Within HSE, cristobalite-type BPO₄ (space group I4̄) is found to have a theoretical smallest direct gap of 9.76 eV.

Within r2SCAN+rVV10, Ba2AlBiAs (space group P21/m) is found to have a free-carrier plasma energy without interband screening of 2.59 eV, a minimum principal-axis bare plasma energy ħω_p,min of 0.83 eV, a lowest plasmon excitation energy of 10.63 eV, a solar absorptance of an opaque sample of 65 %, a visible transmittance T_vis at a film thickness of 10 nm of 51 % and an energy width ΔE of the hyperbolic window of 0.67 eV.

Within r2SCAN+rVV10 with HSE06 band edges, a vacant N site in BN (space group P6₃/mmc) (under the most favorable growth conditions for the defect) (remark: The perfect crystal gains by a distortion that a defect or a carrier set off in another calculation, so it is probably unstable at 0 K, and these numbers are for the undistorted form; From another starting structure this defect rearranged the whole cell, so a lower form exists, its energies are upper limits, and its levels may be wrong) is found to have a defect formation energy of the +1 charge state for E_F at the valence band edge of 2.54 eV, a defect formation energy of the 0 charge state for E_F at the valence band edge of 5.35 eV and a defect formation energy of the -1 charge state for E_F at the valence band edge of 9.33 eV.

Within r2SCAN+rVV10, against HSE06's band edges, a Li substitutional on Be in MgZnBeTe₃ (magnesium zinc beryllium telluride) (space group Cc) (remark: with a trapped carrier that spread in a larger cell) is found to have a dopant acceptor level above the VBM of 0.20 eV and a min(E_T − E_V, E_C − E_T) for the deepest defect level of 0.20 eV.

AlTaO4 (space group Pbcn) was studied in r²SCAN, where its specific heat (300 K) equals 0.388 kJ/(kg K).

Hg3Zn3SeS3Te2 (space group Cm) was studied in r²SCAN, where its average electron effective mass equals 0.06 m0.

CsAgLi₂Sn₂S₄ (space group Cm) was studied in HSE (remark: without LO-TO splitting), where its highest Γ-point phonon frequency equals 483 cm-1.

Pb₃(AsO₄)₂ (space group P2₁/c) was studied in r²SCAN, where its electron density-of-states effective mass equals 7.0 m0, its effective DOS N_c (T = 300 K) equals 4.6e+20 cm⁻³, its energy offset of the second conduction band from the first equals 0.00 eV, its valence-band hole effective mass equals 2.5 m0, its hole density-of-states effective mass equals 5.8 m0 and its effective valence band density of states (300 K) equals 3.5e+20 cm⁻³.

intermetallic HfPtGa₂ (space group Cmcm) was studied in SCAN, where its DOS near E_F (about ±0.4 eV) equals 0.339 states/eV per atom.

Pm-3m FeCo(110) on I23 Bi12GeO20(110) was studied in r2SCAN+rVV10 with HSE06 band edges (remark: this method failed a lab check: a barrier's change between two metals on one substrate), where its p-type Schottky barrier equals 2.35 eV.

Within GGA-PBEsol, intermetallic Sc₂Mo (space group I4/mmm) is found to have a bulk elastic modulus of 76 GPa.

Within GGA-PBEsol, Ti2Bi (space group I4/mmm) (+2% biaxial strain in the (100) plane) is found to have a DOS near E_F (about ±0.2 eV) of 1.235 states/eV per atom, an E_strain of 4.516 meV per atom and an average in-plane stress (tensile positive) of 1.707 GPa.

intermetallic Hf₂V₅Ni₃ (space group P2₁/m) was studied in r²SCAN, where its D_calc equals 9.29 g/cm^3, its energy relative to competing phases equals 34 meV per atom, its atomisation energy per atom equals 5.24 eV/atom and its electronic DOS g(E_F) equals 0.80 per eV per atom.

Interstitial H in Y₂Te₃ (yttrium telluride) (space group R3̄m) (under the most favorable growth conditions for the defect) was studied in r2SCAN+rVV10 with HSE06 band edges, where its defect formation energy of the +1 charge state for E_F at the valence band edge equals 0.87 eV and its defect formation energy of the -1 charge state for E_F at the valence band edge equals 2.34 eV.

intermetallic Ti₄TlIn₃Sn₄ (space group Cm) was studied in r²SCAN, where its D_calc equals 8.020 g/cm^3, its nearest-neighbor distance averaged over all atoms equals 2.902 Å, its unit-cell parameter a equals 8.182 Å, its cell parameter along the b axis equals 8.221 Å, its length of lattice vector c equals 7.754 Å and its β angle of the conventional unit cell equals 105.2 °.

witherite (BaCO3) (space group Pnma) was studied in r²SCAN, where its Frohlich constant for electrons equals 4.31, its stabilisation energy of the electron polaron equals 193 meV, its polaron effective mass m*_p (electron) equals 2.6 m0, its hole Fröhlich parameter α_h equals 9.70 and its ⟨ħω_LO⟩ equals 42 meV.

Within r2SCAN+rVV10, Cu2AuF8 (space group P-1) (remark: without LO-TO splitting) is found to have a highest Γ-point phonon frequency of 551 cm-1.

Within r²SCAN, intermetallic Sr₂Pt₅Cu₅ (space group Pmmm) is found to have a R at λ = 450 nm of 57 %, a R at λ = 550 nm of 61 %, a R at λ = 633 nm of 61 % and a R at λ = 650 nm of 61 %.

AgCoO₂ (silver cobalt oxide) (space group P6₃/mmc) (600 K) was studied in r2SCAN+U, where its v_median of heat carriers along the axis of largest κ equals 3.7 km/s and its median relaxation time τ of the heat carriers in the direction of maximum thermal conductivity equals 7.0 ps.

Within HSE06 + SOC, electrons in Sr₂HfSnO₆ (strontium hafnium tin oxide) (space group P2₁/c) is found to have a maximum PF/τ at room temperature with a Seebeck coefficient of at least 100 μV/K in magnitude of 2.7 ×10¹⁰ W/(m K² s) and a maximum PF/τ at 600 K with a Seebeck coefficient of at least 100 μV/K in magnitude of 14 ×10¹⁰ W/(m K² s).

Within r²SCAN, Ti₂IrB₂ (titanium iridium boride) (space group P4/mbm) is found to have an ε_2^inter(0.5 eV) of 25, an ε_2^inter(0.75 eV) of 26, an ε_2^inter(1 eV) of 29, an ε_2^inter(1.25 eV) of 31, an ε_2^inter(1.5 eV) of 25 and an ε_2^inter(2 eV) of 21.

Electrons in MgZn₂Se₃ (magnesium zinc selenide) (space group Cc) was studied in r2SCAN + SOC, where its thermopower at 600 K for a doping level of 1e+18 cm⁻³ equals -352 μV/K, its thermopower at 600 K for a doping level of 1e+19 cm⁻³ equals -168 μV/K and its thermopower at 600 K for a doping level of 1e+20 cm⁻³ equals -52 μV/K.

Within r2SCAN + SOC, Fe2Pd8As (space group C2/m) is found to have a magneto-crystalline anisotropy energy density K_MCA of 0.50 MJ/m³, a magnetic anisotropy energy (MAE) of 0.25 meV per magnetic atom, a magnetic anisotropy field H_K of 2.1 T, a magnetic hardness parameter √(K/(μ₀M_s²)) of 1.32, a BH_max limit of 72 kJ/m³ and a spin-only saturation magnetization μ₀M_s of 0.60 T.

Within r2SCAN+rVV10, C₁₈H₁₆CdN₁₄O₂ (space group P1̄) is found to have a shear modulus of 9.1 GPa, an elastic modulus of 24.7 GPa, a Poisson ratio (ν) of 0.36, a D_calc of 1.98 g/cm^3, a bulk modulus (K) of 23.0 GPa and a universal anisotropy of 5.8.

Within r2SCAN with HSE06 band edges, a F substitutional on O in Sr₂Zr₇O₁₆ (strontium zirconium oxide) (space group R3̄) (Wyckoff position 18f (0.01, 0.28, 0.96), at the chemical potential limit most favorable to the defect) (remark: further charges may be stable) is found to have a defect formation energy of the +1 charge state for E_F at the valence band edge of -3.88 eV.

C4H12AgNS5 (space group Cc) was studied in r2SCAN+rVV10, where its bulk elastic modulus equals 12 GPa.

Ba₂La₃S₆ (barium lanthanum sulfide) (space group C2/m) was studied in r2SCAN+rVV10, where its ΔE_f equals -2.43 eV/atom.

CdZn₂S₃ (cadmium zinc sulfide) (space group Cmc2₁) was studied in r2SCANh, where its theoretical smallest direct gap equals 2.92 eV, its bandgap calculated with spin–orbit coupling (SOC) equals 2.90 eV, its D_calc equals 4.41 g/cm^3 and its energy relative to competing phases equals 5 meV per atom.

Within PET-OMat-S (machine-learned potential), intermetallic Ag₂CuAl₃ (space group Pm) is found to have a lowest Γ-point phonon frequency excluding acoustic modes (imaginary reported as negative) of 73.08 cm-1.

Within r²SCAN, Pd2ZnAl2 (space group P4/mbm) is found to have an average QTAIM charge of Pd of -1.94 e, an average QTAIM charge of Zn of 0.28 e and an average QTAIM charge of Al of 1.80 e.

Within r2SCAN+rVV10, Cs2Na2TiTe4 (space group C222) is found to have an energy above the convex hull of 13 meV per atom, an atomisation energy per atom of 3.21 eV/atom, a D_calc of 3.88 g/cm^3 and a ΔE_f with SOC of -1.117 eV/atom.

Within HSE, a P substitutional on Si in MgGa₂SiAs₄ (space group I4̄2m) is found to have a (0/+1) charge transition level above the VBM of 1.54 eV and a (0/+1) charge transition level below the CBM of 0.01 eV.